## orthorhombic ZrSi2(010) deposited on cubic MgO(100)
r2SCAN+rVV10 results
d_min (film–substrate): 1.96 Å